{"formula": "V4GeC2S", "sg": "P-6m2", "xc": "DFT-r2SCAN", "states at the Fermi level per eV per atom of its element (V 3d)": 1.16, "states at the Fermi level per eV per atom of its element (Ge 4s)": 0.038, "states at the Fermi level per eV per atom of its element (Ge 4p)": 0.26, "states at the Fermi level per eV per atom of its element (C 2p)": 0.078, "states at the Fermi level per eV per atom of its element (S 3p)": 0.098}
{"formula": "Ni-Pd-Pt-Au compound NiPdPtAu", "sg": "P4mm", "xc": "DFT-r2SCAN", "states at the Fermi level per eV per atom of its element (Ni 3d)": 1.04, "states at the Fermi level per eV per atom of its element (Pd 4d)": 0.52, "states at the Fermi level per eV per atom of its element (Pt 5d)": 0.53, "states at the Fermi level per eV per atom of its element (Au 5d)": 0.15}
{"formula": "Mg-Pt-In compound Mg5Pt4In", "sg": "P4/mmm", "xc": "DFT-r2SCAN", "states at the Fermi level per eV per atom of its element (Pt 5d)": 0.11, "states at the Fermi level per eV per atom of its element (In 5s)": 0.087, "states at the Fermi level per eV per atom of its element (In 5p)": 0.45}
{"formula": "Ti3PdN", "sg": "Imma", "xc": "DFT-r2SCAN", "states at the Fermi level per eV per atom of its element (Ti 3d)": 0.80, "states at the Fermi level per eV per atom of its element (Pd 4d)": 0.22, "states at the Fermi level per eV per atom of its element (N 2p)": 0.031}